With r²SCAN+rVV10, we obtain for Cr2RuSb6 (Pmn21) a magnetic moment of 0.00 μB/atom. With BLYP, we obtain for HfAg2 (P4/nmm) (at 7.5 GPa) a calculated energy band gap of 0.00 eV.